DFT results

Calculations on LaFeCoP2 in I-4m2 with r2SCAN meta-GGA yield a CIELAB lightness of 76, a redness (a*) of -4, a CIE 1976 b* coordinate of 5 and a C* (CIELAB color) of 6.
With r2SCAN meta-GGA, we obtain for In2Ga4Sn in No. 65 a CIELAB lightness of 96, a redness (a*) of 0.00, a CIE 1976 b* coordinate of -1 and a C* (CIELAB color) of 1.
With r2SCAN meta-GGA, we obtain for GaNbS2 in No. 187 a CIELAB lightness of 68, a redness (a*) of -6, a CIE 1976 b* coordinate of -4 and a C* (CIELAB color) of 7.
With r2SCAN meta-GGA, we obtain for CoNi2 in No. 141 a CIELAB lightness of 85, a redness (a*) of 1, a CIE 1976 b* coordinate of -1 and a C* (CIELAB color) of 2.
With r2SCAN meta-GGA, we obtain for Sc2Rh5GeSi2 in No. 127 a CIELAB lightness of 75, a redness (a*) of 2, a CIE 1976 b* coordinate of 4 and a C* (CIELAB color) of 5.
Calculations on Fe6Zn2B in No. 225 with r2SCAN meta-GGA yield a CIELAB lightness of 80, a redness (a*) of 0.00, a CIE 1976 b* coordinate of 10 and a C* (CIELAB color) of 10.
With r2SCAN meta-GGA, we obtain for Ca2SnN2 in No. 64 a CIELAB lightness of 55, a redness (a*) of 0.00, a CIE 1976 b* coordinate of -8 and a C* (CIELAB color) of 8.
Calculations on SrNiRhSb2 in P4/nmm with r2SCAN meta-GGA yield a CIELAB lightness of 72, a redness (a*) of 2, a CIE 1976 b* coordinate of 16 and a C* (CIELAB color) of 16.
Calculations on ZrRhAl in No. 189 with r2SCAN meta-GGA yield a CIELAB lightness of 80, a redness (a*) of -2, a CIE 1976 b* coordinate of 5 and a C* (CIELAB color) of 5.
With r2SCAN meta-GGA, we obtain for MgRh6Zn5 in Immm a CIELAB lightness of 74, a redness (a*) of 0.00, a CIE 1976 b* coordinate of -5 and a C* (CIELAB color) of 5.
Calculations on Hf2ZrPd in No. 123 with r2SCAN meta-GGA yield a CIELAB lightness of 83, a redness (a*) of 1, a CIE 1976 b* coordinate of 7 and a C* (CIELAB color) of 7.
With r2SCAN meta-GGA, we obtain for BaScV2O8 in P-3m1 a CIELAB lightness of 38, a redness (a*) of -4, a CIE 1976 b* coordinate of 0.00 and a C* (CIELAB color) of 4.